DFT results

Task: estimate the r²SCAN result for FeNi4Ir intermetallic (space group Cmmm).
Answer: conventional cell volume (12 atoms) 138.1 Å³

Task: estimate the PET-OMat-S (machine-learned potential) result for Zr2W2C3 (space group Imm2).
Answer: conventional cell volume 180.9 Å³, number of atoms in the cell 14 and volume per atom 12.92 Å³